DFT results

Q: What does DFT-HSE06 give for LiCaP in Pnma, orthorhombic?
A: The unit cell volume (Z = 4) is 227.5 Å³.

Q: What does rev-vdW-DF2 give for GaB3N4 in Imm2, orthorhombic?
A: The unit cell volume (16 atoms) is 168.0 Å³.

Q: What does PET-OMat-S (machine-learned potential) give for KAgBr3 in R3c?
A: The unit cell volume (hexagonal axes) is 932.4 Å³, the number of formula units Z is 6 and the volume per atom is 31.08 Å³.

Q: What does DFT-PBEsol give for K4SeS in P4/mmm, tetragonal?
A: The unit cell volume is 206.5 Å³, the number of formula units Z is 1 and the volume per atom is 34.42 Å³.

Q: What does DFT-HSE06 give for Li4PbSb2 in R-3m?
A: The unit cell volume (hexagonal axes) is 470.8 Å³, the number of formula units Z is 3 and the volume per atom is 22.42 Å³.

Q: What does vdW-DF-cx give for CoSn-type RhPb?
A: The unit cell volume is 124.3 Å³, the number of atoms in the cell is 6 and the volume per atom is 20.72 Å³.

Q: What does DFT-r2SCAN give for Cu4Ag in I4/m, tetragonal?
A: The unit cell volume is 126.5 Å³, the number of formula units Z is 2 and the volume per atom is 12.65 Å³.

Task: estimate the DFT-PBEsol result for Rh7Ag in Fm-3m, cubic.
Answer: unit cell volume 443.4 Å³ and number of atoms in the cell 32

Q: What does r²SCAN+rVV10 give for Li12Ag12Cu10Se3I32 in P2, monoclinic?
A: The unit cell volume (69 atoms) is 2258 Å³ and the volume per atom is 32.72 Å³.

Task: estimate the DFT-PBEsol result for HfLi in P4/nmm, tetragonal.
Answer: unit cell volume (Z = 2) 82.38 Å³ and volume per atom 20.59 Å³

Task: estimate the DFT-r2SCAN result for Fe8Co3 in C2/m, monoclinic.
Answer: unit cell volume (22 atoms) 252.8 Å³

Q: What does DFT-r2SCAN give for Sc8NiIn23 in P4/mmm, tetragonal?
A: The unit cell volume (Z = 1) is 705.0 Å³.